DFT results

crystal & space group & method & unit-cell volume (16 atoms) [Å³] & volume per atom [Å³] \\
\hline
tetragonal PdAu₄Zn₃ & I4/mmm, #139 & r2SCAN meta-GGA & 252.0 & 15.75 \\